DFT results

1. Cu2MgSnTe4 [I-42m]: r2SCAN meta-GGA ΔHf -0.39 eV/atom
2. PbCuVO4(OH) [Pnma]: r2SCAN meta-GGA C44 27.2 GPa, C55 28.9 GPa, C66 38.1 GPa
3. Ba2BiIrO6 [P-1]: r2SCAN meta-GGA C44 43.0 GPa, C55 44.6 GPa, C66 39.2 GPa, C14 -9.0 GPa, C15 -5.8 GPa, C16 -7.8 GPa
4. a-Ge–Te–S (46 at.% Ge, 5 at.% Te and 49 at.% S): r2SCAN+rVV10 (remark: a learned potential made the glass) harmonic heat capacity at 100 K 0.258 J/g·K, harmonic heat capacity at 150 K 0.329 J/g·K, harmonic heat capacity at 200 K 0.371 J/g·K, harmonic heat capacity at 250 K 0.395 J/g·K, harmonic heat capacity at 300 K 0.410 J/g·K, harmonic heat capacity at 400 K 0.426 J/g·K
5. YZn11Ge [No. 12]: r2SCAN meta-GGA yttrium 4d density of states at the Fermi energy per eV per yttrium atom 0.60, zinc 3d density of states at the Fermi energy per eV per zinc atom 0.007, germanium 4s density of states at the Fermi energy per eV per germanium atom 0.070, germanium 4p density of states at the Fermi energy per eV per germanium atom 0.23
6. PdPt5Bi [No. 123]: r2SCAN meta-GGA ε2^inter(3 eV) 13, ε2^inter(5 eV) 5.7
7. LuNiGa [No. 62]: r2SCAN meta-GGA electron occupation of the 5d subshell per lutetium atom 2.2, band center ε_5d − EF of occupied Lu states -2.68 eV, electron occupation of the 4f subshell per lutetium atom 14, band center ε_4f − EF of occupied Lu states -4.71 eV, electron occupation of the 3d subshell per nickel atom 8.8, band center ε_3d − EF of occupied Ni states -1.92 eV
8. trigonal Mg3Nb6O11 (0001) on orthorhombic AlInN2 (100) [wurtzite (11-20)]: r2SCAN+rVV10 ideal work of separation (W_sep) 1.56 J/m², shortest film–substrate distance 1.96 Å, interface dipole potential 0.04 eV
9. RbLuCuSe3 [No. 63]: r2SCAN+rVV10 ΔHf -1.35 eV/atom
10. LaAu3(CN)6·3H2O [No. 193]: r2SCAN+rVV10 computed energy gap 1.84 eV
11. RhTiF6 [No. 2]: r2SCAN+U shear modulus 21.7 GPa, Young's modulus of elasticity 50.4 GPa, negative ratio of transverse to axial strain 0.16, mass density 4.16 g cm⁻³, bulk modulus 21.9 GPa, elastic anisotropy index Aᵁ 6.0
12. BaCo2(PO4)2 [No. 148], at 600 K: r2SCAN+U median mean free path of heat carriers 5.9 nm, thermal-conductivity-weighted median phonon group velocity 2.7 km s⁻¹, median relaxation time of heat-carrying phonons 2.4 ps